First-principles data

| compound | symmetry | functional | result |
|---|---|---|---|
| Zr2VMo5N3 | P4/mmm | r²SCAN | volume of the unit cell 146.3 Å³; number of formula units Z 1 |
| SrAg | P63/mmc | r2SCAN+rVV10 | volume of the unit cell (Z = 4) 287.0 Å³; volume per atom 35.87 Å³ |
| VCu | P21/m | PBEsol | volume of the unit cell (Z = 2) 48.25 Å³ |
| ZrTaNbMoS8 | Pmm2 | HSE06+D3(BJ) | volume of the unit cell 223.6 Å³; number of atoms in the cell 12; volume per atom 18.63 Å³ |
| Li3VS4 | P-43m | PBE | volume of the unit cell 212.4 Å³; number of formula units Z 1; volume per atom 26.55 Å³ |
| rhombohedral BaBiO3 | - | HSE06 | volume of the unit cell (hexagonal axes, Z = 6) 493.3 Å³ |
| InAl3As3Sb | Amm2 | PBEsol | volume of the unit cell 411.4 Å³; number of atoms in the cell 16; volume per atom 25.71 Å³ |
| ScNi | Pm-3m | r2SCAN-L | volume of the unit cell (Z = 1) 31.36 Å³ |